Simulation summary

r2SCAN run on Sr16Cu8O23 in P-1 finished: cell volume V = 695.6 Å³, number of atoms in the cell = 47
r²SCAN+U run on CoPO4 in I-4 finished: cell volume V (12 atoms) = 183.6 Å³, volume per atom = 15.30 Å³
r2SCAN run on TaRh in Pmma finished: cell volume V = 62.88 Å³, number of formula units Z = 2
PBEsol run on ordered InAs0.25P0.75 in Cm finished: cell volume V = 416.8 Å³, number of atoms in the cell = 16
optB86b-vdW run on K in Im-3m finished: cell volume V (2 atoms) = 140.3 Å³, volume per atom = 70.14 Å³
PET-OMat-S (machine-learned potential) run on CrMn3O8 in C2/m finished: cell volume V = 234.2 Å³, number of formula units Z = 2
PBE run on CaPtAl6 in P4/mmm finished: cell volume V (8 atoms) = 157.1 Å³
r2SCAN run on ScInTa2O8 in Cm finished: cell volume V (Z = 2) = 307.5 Å³
PBE+D3(BJ) run on HfSSe in P3m1 finished: cell volume V (Z = 1) = 68.58 Å³
r²SCAN+rVV10 run on In15CrSe16S8 in Cm finished: cell volume V (Z = 2) = 2594 Å³
r2SCAN run on Ti2AlO5 in Cmcm finished: cell volume V = 345.8 Å³, number of atoms in the cell = 32
PET-OMat-S (machine-learned potential) run on AuNi2In in I-4m2 finished: cell volume V (Z = 2) = 118.8 Å³
PBE+U run on Gd8O8S3Te in P4/mmm finished: cell volume V = 369.8 Å³, number of formula units Z = 1
optB88-vdW run on Cs2ZnCl3F2 in Amm2 finished: cell volume V = 417.0 Å³, number of formula units Z = 2
mBEEF run on Lu2SbTe in R3m (remark: doubtful: the cell isn't fully relaxed) finished: cell volume V (hexagonal axes, 12 atoms) = 326.8 Å³
PBEsol run on LiHTe in Pmc21 finished: cell volume V = 267.8 Å³, number of formula units Z = 4, volume per atom = 22.32 Å³
PBEsol run on LuScO4 in Cm finished: cell volume V (12 atoms) = 134.1 Å³, volume per atom = 11.17 Å³
r²SCAN+U run on Yb2CuGe4O12 in P-1 finished: cell volume V (19 atoms) = 246.6 Å³
PBEsol run on CsTlInNbTe4 in I222 finished: cell volume V (Z = 2) = 594.7 Å³
MACE-MPA-0 (machine-learned potential) run on ZrGeO4 in I41/amd finished: cell volume V (24 atoms) = 293.1 Å³
MS2 run on PbVO3Cl in Pnma finished: cell volume V = 381.8 Å³, number of atoms in the cell = 24
r²SCAN+U run on forsterite (Mg2SiO4) finished: cell volume V (Z = 4) = 289.2 Å³
MACE-MPA-0 (machine-learned potential) run on UNiC2 in P4/nmm finished: cell volume V (8 atoms) = 88.36 Å³
PBEsol run on NbMoO5 in P4/nmm finished: cell volume V (14 atoms) = 194.3 Å³
SevenNet-l3i5 (machine-learned potential) run on Y2SeSTe in Imm2 finished: cell volume V (Z = 2) = 315.9 Å³, volume per atom = 31.59 Å³
GFN1-xTB (tight binding) run on InGa3As4 in P3m1 finished: cell volume V = 391.0 Å³, number of formula units Z = 2
rev-vdW-DF2 run on brucite-type H2MnO2 (remark: not the ground state) finished: cell volume V (5 atoms) = 44.18 Å³, volume per atom = 8.836 Å³
Stillinger-Weber (force field) run on Cd3HgS3Te in Cm finished: cell volume V (16 atoms) = 430.6 Å³, volume per atom = 26.91 Å³
PET-OMat-S (machine-learned potential) run on MgSc5Ni6 in Immm finished: cell volume V (Z = 2) = 374.2 Å³, volume per atom = 15.59 Å³
r2SCAN run on ZrAs2 in I4/mcm finished: cell volume V = 237.8 Å³, number of atoms in the cell = 12
r²SCAN+rVV10 run on RbSbSe2 in P-1 finished: cell volume V = 520.0 Å³, number of formula units Z = 4, volume per atom = 32.50 Å³
r2SCAN run on Hf6B3N2 in C2/m (remark: doubtful) finished: cell volume V = 309.3 Å³, number of formula units Z = 2